First-principles data

At the r2SCAN+rVV10 level, La₃Pd₃Bi₄ (space group I4̄3d) shows a shear modulus of elasticity of 22.5 GPa, a Young's modulus of 61.4 GPa, a Poisson's ratio of 0.37, a ρ of 9.94 g/cm³, a B of 75.9 GPa and an AU of 0.02.